Simulation summary

[r2SCAN] TaMoZn₄ (space group F4̄3m, no. 216): λep = 0.318, 300 K electron mean free path = 6.229 nm
[r2SCAN] CaCu5 (space group F-43m): λep = 0.394, 300 K electron mean free path = 8.290 nm
[PBEsol] Ti₂GeSi₃ (space group Pmm2, no. 25): λep = 0.520, 300 K electron mean free path = 5.951 nm
[r2SCAN] HfZr₂CN₂ (space group Immm, no. 71): λep = 0.544, 300 K electron mean free path = 7.938 nm
[r2SCAN] Zr₂TaCN (space group C2, no. 5): λep = 0.338, 300 K electron mean free path = 6.100 nm